SnInCo (P4/mbm, No. 127) (superlattice with 1/1 periodicity) was studied in PBEsol, where its ΘD (elastic) equals 304.8 K.
Within r2SCAN, TaZr2C2 (C2/c, No. 15) is found to have a ΘD (elastic) of 519.9 K.
MgLiNaTe2 (P3m1, No. 156) was studied in PBEsol, where its ΘD (elastic) equals 208.0 K.
Within PBEsol, AlY2ScN4 (P2/m, No. 10) is found to have a ΘD (elastic) of 680.9 K.